Calculated properties

* monoclinic BiSbSeTe2 (P2/m, no. 10): BEEF-vdW unit cell volume 342.7 Å³, number of atoms in the cell 10